First-principles data

Electrons in LiMgAsO4 (Pnma) was studied in r2SCAN + SOC, where its peak thermoelectric power factor per relaxation time at room temperature equals 2.9 ×10¹⁰ W/(m K² s), its peak thermoelectric power factor per relaxation time at 600 K equals 8.2 ×10¹⁰ W/(m K² s) and its peak thermoelectric power factor per relaxation time at 900 K equals 15 ×10¹⁰ W/(m K² s).
Within r2SCAN, the (0001) surface of Ti4VSi3 (P-31m) is found to have a workfunction of 3.36 eV.
Within r2SCAN, Sr2Zn6Ge3 (P-62m) is found to have a second-order elastic constant C11 of 133 GPa, a second-order elastic constant C12 of 41.9 GPa, a second-order elastic constant C13 of 22.9 GPa, a second-order elastic constant C33 of 130 GPa and a second-order elastic constant C44 of 37.5 GPa.
Within r2SCAN, Cu₃Te₄ (#12) is found to have a plasma frequency ωp of 5.84 eV, a root-mean-square Fermi velocity of 7.42 ×10⁵ m/s, a ρ0 × λ of 11.3 ×10⁻¹⁶ Ω m², a ħω_p,min of 5.12 eV, a maximum Drude plasma frequency of 6.72 eV and a resistivity–mean free path product along the best axis of 9.03 ×10⁻¹⁶ Ω m².
ZrO₂(100) (P4₂/nmc) on RuTe₂(110) (Pa3̄) was studied in r2SCAN+rVV10, where its interfacial work of separation equals 0.791 J m⁻², its shortest film–substrate distance equals 2.12 Å and its interface dipole barrier equals -1.05 eV.
CaP3 (P-1) was studied in r2SCAN + SOC (remark: The undoped crystal's own electrons and holes change the coefficient by 10 μV/K or more up to 10¹⁹ per cm³ at 300 K, up to 10²⁰ at 600 K and up to 10²⁰ at 900 K, and the second set's often at heavier doping and lower temperature too. Those values, of which some even have their sign reversed, hang on the gap, and on giving electrons and holes the same relaxation time. r2SCAN usually makes a gap too narrow. HSE06 gives these bands a gap of 0.33 eV), where its S_undoped(300 K) with DOS scattering equals -92 μV/K, its S_undoped(600 K) with DOS scattering equals -81 μV/K and its S_undoped(900 K) with DOS scattering equals -78 μV/K.
Within r2SCAN+U, In₂CrWO₈ (#65) is found to have a TN of 5.7 K, a mean-field transition temperature TMF of 12 K and a Curie–Weiss temperature of -11 K.
C₄H₁₄MoN₂S₄ (#2) was studied in r2SCAN+rVV10 shifted to the HSE06 gap, where its long-wavelength refractive index equals 2.08, its high-frequency dielectric constant equals 4.31, its RI at 589 nm equals 2.25, its optical birefringence (λ → ∞) equals 0.060, its 589 nm birefringence equals 0.093 and its Abbe number Vd equals 5.7.
InGa₃As₃N (#6) (+2.4% [001] uniaxial strain) was studied in PET-MAD-S 1.6 (machine-learned potential), where its lowest optical-branch frequency at the BZ center (negative for an imaginary mode) equals 61.66 1/cm.
Within r2SCAN, Pd₅Bi (#67) is found to have a worst-axis resistivity scaling figure of merit ρ0 × λ of 18.1 ×10⁻¹⁶ Ω m².
RbLiInF₅ (#15) was studied in r2SCAN, where its hole effective mass at 10 degrees from the direction perpendicular to the bc plane equals 5.5 m_0.
Within r2SCAN+rVV10 shifted to the HSE06 gap, C₁₄H₁₆AlNS₂ (#2) is found to have a long-wavelength refractive index of 1.86, a high-frequency dielectric constant of 3.46, a RI at 589 nm of 1.95, an optical birefringence (λ → ∞) of 0.475, a 589 nm birefringence of 0.604 and an Abbe number Vd of 11.
NdSe(100) (Fm3̄m) on HoAs(100) (Fm3̄m) was studied in r2SCAN+rVV10, where its interfacial work of separation equals 1.73 J m⁻², its shortest film–substrate distance equals 2.93 Å and its contact potential equals -1.21 eV.
Within r2SCAN, Y₃NiRh₂ (#123) is found to have a minimum Y–Ni interatomic distance of 2.93 Å and a minimum Y–Rh interatomic distance of 2.95 Å.
Mn₃B₇O₁₃F boracite was studied in r2SCAN+U, where its density-of-states mass of conduction electrons equals 0.88 m_0, its effective DOS Nc (T = 300 K) equals 2.1e+19 cm^-3, its energy offset of the next same-spin conduction band equals 0.75 eV, its hole effective mass mh* equals 21 m_0, its mh* (DOS) equals 12 m_0 and its NV (300 K) equals 1.1e+21 cm^-3.
RbBa₂IrO₄ (#139) was studied in HSE06, where its theoretical direct band gap equals 2.00 eV.
Within r2SCAN+rVV10, a (101̄0)-oriented Sc₂SbTe surface (#194) is found to have a γ_surf of 0.88 J m⁻².
Dy₂VO₅ (#14) was studied in r2SCAN+U, where its net magnetic moment excluding 4f moments equals 0.00 μB per formula unit.
Within BEEF-vdW, Ga₂Al₄N₅P (#156) is found to have a near-Fermi-level density of states (DOS, window half-width ≈ 0.4 eV) of 0.047 states/eV per atom.
Within Stillinger-Weber (force field), CdHg₅Te₆ (#156) (+1.6% axial strain along [0001] at fixed cross-section) is found to have a lowest optical-branch frequency at the BZ center (negative for an imaginary mode) of 18.97 1/cm.
Within HSE06, F on O's site in brannerite-type ZnV2O6 (C2/m) (site 4i at 0.35 0 0.89) is found to have an E(+/0) - E_VBM of 1.99 eV and an E_CBM - E(+/0) of 1.83 eV.
La₂MgHfO₆ (#14) (at T = 300 K) was studied in r2SCAN, where its phononic part of the thermal conductivity equals 4.0 W m-1 K-1, its isotopically pure lattice thermal conductivity equals 4.0 W m-1 K-1, its lattice contribution to the thermal conductivity with 100 nm grains equals 2.6 W m-1 K-1, its lattice thermal diffusivity equals 1.6 mm²/s, its volumetric heat capacity at constant volume equals 2.56 MJ/(m³ K) and its heat-capacity-weighted anharmonic phonon linewidth as a percentage of frequency equals 2.7.
FeCoSi₄ (#97) was studied in PET-OMat-S (machine-learned potential), where its G_VRH equals 88.90 GPa, its Hill Young's modulus EH equals 227.0 GPa, its second-order elastic constant C11 equals 305.7 GPa, its second-order elastic constant C12 equals 96.28 GPa, its second-order elastic constant C13 equals 102.8 GPa and its second-order elastic constant C33 equals 308.3 GPa.
Within HSE06 + SOC, SrRh₂Ga₂ (#70) is found to have an intrinsic c-axis conductivity normalised by the relaxation time τ at room temperature of 2.3 ×10¹⁸ per Ω m s, an intrinsic c-axis conductivity normalised by the relaxation time τ at 600 K of 11 ×10¹⁸ per Ω m s and an intrinsic c-axis conductivity normalised by the relaxation time τ at 900 K of 28 ×10¹⁸ per Ω m s.
Within r2SCAN, Ti₄WRu₅ (#123) is found to have a second-order elastic constant C11 of 443 GPa, a second-order elastic constant C12 of 129 GPa, a second-order elastic constant C13 of 171 GPa, a second-order elastic constant C33 of 410 GPa, a second-order elastic constant C44 of 107 GPa and a second-order elastic constant C66 of 103 GPa.
Within r2SCAN, La₅In₃ (#140) is found to have a worst-axis resistivity scaling figure of merit ρ0 × λ of 51.0 ×10⁻¹⁶ Ω m² and a current spin polarization of 13 %.
The (111) surface of joegoldsteinite (MnCr₂S₄) was studied in r2SCAN, where its γ_surf equals 1.01 J m⁻².
Within r2SCAN, Rh₂RuO₆ (#136) is found to have a shear elastic modulus of 107 GPa, a Young's modulus of 283 GPa, a Poisson's ratio ν of 0.32, a calculated density of 7.16 g/cm^3, a bulk modulus of 261 GPa and an elastic anisotropy (universal index) of 2.5.
LaPdCu (#12) was studied in r2SCAN, where its electron occupation of the 5d subshell per lanthanum atom equals 2.2, its occupied La 5d band center relative to the Fermi level equals -2.53 eV, its electron occupation of the 4f subshell per lanthanum atom equals 0.2, its occupied La 4f band center relative to the Fermi level equals -2.29 eV, its electron occupation of the 4d subshell per palladium atom equals 9.3 and its occupied Pd 4d band center relative to the Fermi level equals -3.19 eV.
Free holes in rock-salt ScBi was studied in r2SCAN + SOC (remark: The undoped crystal's own electrons and holes change the coefficient by 10 μV/K or more up to 10²¹ per cm³ at 300 K, up to 10²¹ at 600 K and up to 10²¹ at 900 K, and the second set's often at heavier doping and lower temperature too. Those values, of which some even have their sign reversed, hang on the overlap, and on giving electrons and holes the same relaxation time. r2SCAN can close a real gap. HSE06 gives these bands no gap), where its thermoelectric power at 900 K and a carrier density of 1e+18 cm⁻³ equals -16 μV/K, its thermoelectric power at 900 K and a carrier density of 1e+19 cm⁻³ equals -15 μV/K, its thermoelectric power at 900 K and a carrier density of 1e+20 cm⁻³ equals -15 μV/K and its thermoelectric power at 900 K and a carrier density of 1e+21 cm⁻³ equals -6 μV/K.
Within r2SCAN+rVV10, ZrCl₂(0001) (R3m) on CsPbBr₃(110) (Pm3̄m) is found to have an interfacial work of separation of 0.142 J m⁻², a shortest film–substrate distance of 3.43 Å and an interface dipole barrier of -0.0388 eV.
TiNbCAs (#186) was studied in HSE06, where its average volume per atom equals 13.5 A^3/atom.